Computed values

SrAu₂Te₂ in P3̄m1 was studied in r2SCAN+rVV10, where its average Sr Bader charge equals 1.48 e, its average Au Bader charge equals -0.47 e and its average Te Bader charge equals -0.28 e.

Cs₂PtBr₄Cl₂ in I4/mmm was studied in r2SCAN+rVV10, where its electric field gradient (EFG) Vzz at cesium nuclei equals -0.90 ×10²¹ V/m², its cesium electric field gradient (EFG) asymmetry parameter equals 0.00, its magnitude of e²qQ/h at the Cs site equals 0.075 MHz, its frequency of the uppermost Cs NQR line equals 0.016 MHz, its electric field gradient (EFG) Vzz at bromine nuclei equals 57.3 ×10²¹ V/m² and its bromine electric field gradient (EFG) asymmetry parameter equals 0.02.